* PdAg2 (space group I4/mmm), (001) surface, 17.8 Å film: WC density of states within about 0.2 eV of the Fermi energy 0.356 states/eV per atom
* WMnCrAl (space group F-43m): hybrid DFT (HSE06) density of states within about 0.2 eV of the Fermi energy 0.473 states/eV per atom, DOS spin polarization near E_F 18.64 %, max. atomic spin moment m_s 3.881 μB
* AgNiP (space group F-43m): DFT (LDA) density of states within about 0.2 eV of the Fermi energy 0.615 states/eV per atom, ⟨v_F⟩ 6.237 10⁵ m/s
* Ca2PdCuP2 (space group P-6m2): DFT (LDA) density of states within about 0.2 eV of the Fermi energy 0.250 states/eV per atom
* IrPt2Sn (space group P4/mmm): DFT (r2SCAN) density of states within about 0.2 eV of the Fermi energy 0.536 states/eV per atom, ⟨v_F⟩ 3.396 10⁵ m/s
* U2Ni2Sn (space group P4/mbm), (100) surface plane, 6.7 Å film: DFT (LDA) density of states within about 0.2 eV of the Fermi energy 2.231 states/eV per atom, DOS spin polarization near E_F 38.20 %, max. atomic spin moment m_s 0.993 μB
* Zr3Rh2AuAl3 (space group P-62m): hybrid DFT (HSE06) density of states within about 0.2 eV of the Fermi energy 0.201 states/eV per atom
* Ta2Co3Al (space group P4/mmm): DFT-PBEsol density of states within about 0.2 eV of the Fermi energy 0.917 states/eV per atom
* Zn4Pd2GaAl (space group P-6m2): mBEEF density of states within about 0.2 eV of the Fermi energy 0.218 states/eV per atom
* Cu2Al5 (space group I4/mmm), -1.5% biaxial strain in the (100) plane: DFT-PBEsol density of states within about 0.2 eV of the Fermi energy 0.365 states/eV per atom, ΔE vs. the undeformed cell 3.056 meV per atom, mean in-plane stress (negative in compression) -1.431 GPa
* BaPdNiSi (space group R3m), on the lattice of BaPdNiGa: LDA (VWN) density of states within about 0.2 eV of the Fermi energy 0.698 states/eV per atom, ⟨v_F⟩ 4.493 10⁵ m/s
* L12 VRh3, -1.6% biaxial strain in the (001) plane: DFT (LDA) (remark: doubtful: the average over energy may be far from the value at the Fermi level itself, and can even change the other way) density of states within about 0.2 eV of the Fermi energy 0.609 states/eV per atom
* NbMoSi2C4 (space group P3m1), at 4 GPa: TASK density of states within about 0.2 eV of the Fermi energy 0.405 states/eV per atom
* W6Ag (space group R-3): r2SCAN+rVV10 density of states within about 0.2 eV of the Fermi energy 0.523 states/eV per atom
* ZrHfGe2Sb2 (space group P4mm), on the lattice of ZrNbGe2Sb2: hybrid DFT (HSE06) density of states within about 0.2 eV of the Fermi energy 0.271 states/eV per atom
* hexagonal epsilon-NbN: SCAN density of states within about 0.2 eV of the Fermi energy 0.533 states/eV per atom